KNa2AgO2 (space group I4mm) was studied in r2SCAN meta-GGA, where its volume of the unit cell equals 218.0 Å³ and its number of atoms in the cell equals 12.
monoclinic Zn3Hg3S4Te2 (space group Cm) was studied in HSE06 hybrid DFT, where its volume of the unit cell (24 atoms) equals 620.0 Å³ and its volume per atom equals 25.83 Å³.
Within r2SCAN meta-GGA, orthorhombic RuIn2SrO6 (space group Pnma) is found to have a volume of the unit cell (80 atoms) of 1041 Å³.
Within r2SCAN+U, orthorhombic Ti15AlO32 (space group Amm2) is found to have a volume of the unit cell (Z = 2) of 1092 Å³ and a volume per atom of 11.38 Å³.
tetragonal HfNb3CN3 (space group P4mm) was studied in r2SCAN+SOC, where its volume of the unit cell equals 88.84 Å³ and its number of atoms in the cell equals 8.
Within DFT (PBEsol), tetragonal NbLu2PO8 (space group P-42m) is found to have a volume of the unit cell (12 atoms) of 132.1 Å³.
Within r2SCAN meta-GGA, hexagonal Al3AuPdNiHf3 (space group P-6) is found to have a volume of the unit cell (Z = 1) of 153.1 Å³.
triclinic Tl2GeSe3 (space group P-1) was studied in r2SCAN meta-GGA, where its volume of the unit cell (12 atoms) equals 365.5 Å³.
trigonal Np2H2SeS (space group P-3m1) was studied in r2SCAN meta-GGA, where its volume of the unit cell equals 103.9 Å³ and its number of atoms in the cell equals 6.
Within r2SCAN+U, rhombohedral MoV3O6 (space group R3) is found to have a volume of the unit cell (hexagonal axes) of 318.0 Å³ and a number of atoms in the cell of 30.
D022 tantalum trialuminide was studied in DFT (PBEsol), where its volume of the unit cell equals 125.2 Å³ and its number of formula units Z equals 2.
Within MACE-MPA-0 (machine-learned potential), orthorhombic AlWTi (space group Fmm2) is found to have a volume of the unit cell of 574.4 Å³, a number of formula units Z of 12 and a volume per atom of 15.96 Å³.
orthorhombic CaGe (space group Cmcm) was studied in PET-OMat-S (machine-learned potential), where its volume of the unit cell equals 201.1 Å³ and its number of formula units Z equals 4.
Within r2SCAN meta-GGA, tetragonal ZrSc4N5 (space group I4/m) is found to have a volume of the unit cell of 229.8 Å³ and a number of formula units Z of 2.
Within DFT (PBEsol), Mn2Co3Si (space group P63/mmc) is found to have a volume of the unit cell (Z = 2) of 136.0 Å³.
Within PBE0, monoclinic AlInSb2O8 (space group C2/c) is found to have a volume of the unit cell (48 atoms) of 522.7 Å³ and a volume per atom of 10.89 Å³.